DFT results

* NpPbNa2O6 (space group P21/c): r2SCAN shifted to the HSE06 gap photon energy hν at the 1 per micron onset of direct absorption 3.50 eV, calculated offset of the absorption onset above the band gap 0.79 eV, photon energy hν at the 10 per micron onset of direct absorption 3.96 eV, α at 589 nm (direct transitions only) 0.00 per μm, ideal PCE at 0.5 μm absorber thickness (direct transitions only) 1.3 %
* TiLuO3Cl (space group C2/m): r2SCAN shifted to the HSE06 gap photon energy hν at the 1 per micron onset of direct absorption 4.87 eV, calculated offset of the absorption onset above the band gap 0.05 eV, photon energy hν at the 10 per micron onset of direct absorption 5.33 eV, α at 589 nm (direct transitions only) 0.00 per μm, ideal PCE at 0.5 μm absorber thickness (direct transitions only) 0.0 %
* MoZnF5 (space group C2/c): r2SCAN+U shifted to the HSE06 gap photon energy hν at the 1 per micron onset of direct absorption 4.91 eV, calculated offset of the absorption onset above the band gap 1.00 eV, photon energy hν at the 10 per micron onset of direct absorption 7.16 eV, α at 589 nm (direct transitions only) 0.00 per μm, ideal PCE at 0.5 μm absorber thickness (direct transitions only) 0.0 %
* TiNaF4 (space group Pbcn): r2SCAN+U shifted to the HSE06 gap photon energy hν at the 1 per micron onset of direct absorption 4.28 eV, calculated offset of the absorption onset above the band gap 0.70 eV, photon energy hν at the 10 per micron onset of direct absorption 4.35 eV, α at 589 nm (direct transitions only) 0.00 per μm, ideal PCE at 0.5 μm absorber thickness (direct transitions only) 0.1 %
* Cu2NiTeO6 (space group I212121): r2SCAN+U shifted to the HSE06 gap photon energy hν at the 1 per micron onset of direct absorption 3.06 eV, calculated offset of the absorption onset above the band gap 0.01 eV, photon energy hν at the 10 per micron onset of direct absorption 3.26 eV, α at 589 nm (direct transitions only) 0.00 per μm, ideal PCE at 0.5 μm absorber thickness (direct transitions only) 3.9 %
* Ba3AlO4F (space group Pnma): r2SCAN shifted to the HSE06 gap photon energy hν at the 1 per micron onset of direct absorption 6.14 eV, calculated offset of the absorption onset above the band gap 0.39 eV, photon energy hν at the 10 per micron onset of direct absorption 6.49 eV, α at 589 nm (direct transitions only) 0.00 per μm, ideal PCE at 0.5 μm absorber thickness (direct transitions only) 0.0 %
* MgTl3Rb3Cl8 (space group R-3m): r2SCAN+rVV10 shifted to the HSE06 gap photon energy hν at the 1 per micron onset of direct absorption 4.92 eV, calculated offset of the absorption onset above the band gap 0.12 eV, photon energy hν at the 10 per micron onset of direct absorption 5.15 eV, α at 589 nm (direct transitions only) 0.00 per μm, ideal PCE at 0.5 μm absorber thickness (direct transitions only) 0.0 %
* Sr2CN2F2 (space group P-3m1): r2SCAN shifted to the HSE06 gap photon energy hν at the 1 per micron onset of direct absorption 6.36 eV, calculated offset of the absorption onset above the band gap 1.36 eV, photon energy hν at the 10 per micron onset of direct absorption 6.53 eV, α at 589 nm (direct transitions only) 0.00 per μm, ideal PCE at 0.5 μm absorber thickness (direct transitions only) 0.0 %
* AgNbO3 (space group Pbcm): r2SCAN shifted to the HSE06 gap photon energy hν at the 1 per micron onset of direct absorption 3.25 eV, calculated offset of the absorption onset above the band gap 0.09 eV, photon energy hν at the 10 per micron onset of direct absorption 3.79 eV, α at 589 nm (direct transitions only) 0.00 per μm, ideal PCE at 0.5 μm absorber thickness (direct transitions only) 2.5 %
* V2MgCuBa2F14 (space group C2/c): r2SCAN+U shifted to the HSE06 gap photon energy hν at the 1 per micron onset of direct absorption 3.19 eV, calculated offset of the absorption onset above the band gap 0.00 eV, photon energy hν at the 10 per micron onset of direct absorption 3.27 eV, α at 589 nm (direct transitions only) 0.00 per μm, ideal PCE at 0.5 μm absorber thickness (direct transitions only) 1.5 %
* HoCsSiS4 (space group P212121): r2SCAN+rVV10 shifted to the HSE06 gap (remark: 4f levels left out) photon energy hν at the 1 per micron onset of direct absorption 4.20 eV, calculated offset of the absorption onset above the band gap 0.25 eV, photon energy hν at the 10 per micron onset of direct absorption 4.57 eV, α at 589 nm (direct transitions only) 0.00 per μm, ideal PCE at 0.5 μm absorber thickness (direct transitions only) 0.0 %
* Na2Sr3Br8 (space group C2/m): r2SCAN+rVV10 shifted to the HSE06 gap photon energy hν at the 1 per micron onset of direct absorption 5.66 eV, calculated offset of the absorption onset above the band gap 0.11 eV, photon energy hν at the 10 per micron onset of direct absorption 6.38 eV, α at 589 nm (direct transitions only) 0.00 per μm, ideal PCE at 0.5 μm absorber thickness (direct transitions only) 0.0 %
* NiGaCrO4 (space group P4122): r2SCAN+U shifted to the HSE06 gap photon energy hν at the 1 per micron onset of direct absorption 4.69 eV, calculated offset of the absorption onset above the band gap 0.21 eV, photon energy hν at the 10 per micron onset of direct absorption 5.02 eV, α at 589 nm (direct transitions only) 0.00 per μm, ideal PCE at 0.5 μm absorber thickness (direct transitions only) 0.0 %
* AcNd2Rb3Se6 (space group C2/m): r2SCAN+rVV10 shifted to the HSE06 gap (remark: 4f levels left out) photon energy hν at the 1 per micron onset of direct absorption 3.28 eV, calculated offset of the absorption onset above the band gap 0.40 eV, photon energy hν at the 10 per micron onset of direct absorption 3.42 eV, α at 589 nm (direct transitions only) 0.00 per μm, ideal PCE at 0.5 μm absorber thickness (direct transitions only) 2.1 %
* Co(BrO4)2·6H2O (space group P-3m1): r2SCAN+rVV10 shifted to the HSE06 gap photon energy hν at the 1 per micron onset of direct absorption 5.32 eV, calculated offset of the absorption onset above the band gap 1.85 eV, photon energy hν at the 10 per micron onset of direct absorption 7.43 eV, α at 589 nm (direct transitions only) 0.00 per μm, ideal PCE at 0.5 μm absorber thickness (direct transitions only) 0.1 %
* NaPtIO6 (space group P-31c): r2SCAN shifted to the HSE06 gap photon energy hν at the 1 per micron onset of direct absorption 4.04 eV, calculated offset of the absorption onset above the band gap 0.18 eV, photon energy hν at the 10 per micron onset of direct absorption 4.33 eV, α at 589 nm (direct transitions only) 0.00 per μm, ideal PCE at 0.5 μm absorber thickness (direct transitions only) 0.0 %
* ordered PbBr1.5Cl0.5 (space group C2/m): r2SCAN shifted to the HSE06 gap with spin–orbit coupling photon energy hν at the 1 per micron onset of direct absorption 3.31 eV, calculated offset of the absorption onset above the band gap 0.08 eV, photon energy hν at the 10 per micron onset of direct absorption 3.71 eV, α at 589 nm (direct transitions only) 0.00 per μm, ideal PCE at 0.5 μm absorber thickness (direct transitions only) 2.1 %
* NiCu2Rb2Cl6 (space group P-1): r2SCAN+U+rVV10 shifted to the HSE06 gap photon energy hν at the 1 per micron onset of direct absorption 3.25 eV, calculated offset of the absorption onset above the band gap 0.16 eV, photon energy hν at the 10 per micron onset of direct absorption 3.34 eV, α at 589 nm (direct transitions only) 0.00 per μm, ideal PCE at 0.5 μm absorber thickness (direct transitions only) 2.4 %
* FrTl(SO4)2 (space group R-3): r2SCAN shifted to the HSE06 gap photon energy hν at the 1 per micron onset of direct absorption 4.48 eV, calculated offset of the absorption onset above the band gap 0.19 eV, photon energy hν at the 10 per micron onset of direct absorption 4.65 eV, α at 589 nm (direct transitions only) 0.00 per μm, ideal PCE at 0.5 μm absorber thickness (direct transitions only) 0.0 %
* W2AcRbO8 (space group C2/m): r2SCAN shifted to the HSE06 gap photon energy hν at the 1 per micron onset of direct absorption 5.39 eV, calculated offset of the absorption onset above the band gap 0.11 eV, photon energy hν at the 10 per micron onset of direct absorption 5.57 eV, α at 589 nm (direct transitions only) 0.00 per μm, ideal PCE at 0.5 μm absorber thickness (direct transitions only) 0.0 %
* ZnC2O4·4H2O (space group P3121): r2SCAN+rVV10 shifted to the HSE06 gap photon energy hν at the 1 per micron onset of direct absorption 5.39 eV, calculated offset of the absorption onset above the band gap 0.18 eV, photon energy hν at the 10 per micron onset of direct absorption 6.54 eV, α at 589 nm (direct transitions only) 0.00 per μm, ideal PCE at 0.5 μm absorber thickness (direct transitions only) 0.0 %
* SrLa2WO7 (space group P21/c): r2SCAN shifted to the HSE06 gap photon energy hν at the 1 per micron onset of direct absorption 4.60 eV, calculated offset of the absorption onset above the band gap 0.09 eV, photon energy hν at the 10 per micron onset of direct absorption 4.86 eV, α at 589 nm (direct transitions only) 0.00 per μm, ideal PCE at 0.5 μm absorber thickness (direct transitions only) 0.0 %
* ZrAcSbO6 (space group P-31c): r2SCAN shifted to the HSE06 gap photon energy hν at the 1 per micron onset of direct absorption 5.69 eV, calculated offset of the absorption onset above the band gap 0.51 eV, photon energy hν at the 10 per micron onset of direct absorption 5.98 eV, α at 589 nm (direct transitions only) 0.00 per μm, ideal PCE at 0.5 μm absorber thickness (direct transitions only) 0.0 %
* Nb2LaO6Cl (space group Pnma): r2SCAN shifted to the HSE06 gap photon energy hν at the 1 per micron onset of direct absorption 4.44 eV, calculated offset of the absorption onset above the band gap 0.29 eV, photon energy hν at the 10 per micron onset of direct absorption 4.78 eV, α at 589 nm (direct transitions only) 0.00 per μm, ideal PCE at 0.5 μm absorber thickness (direct transitions only) 0.0 %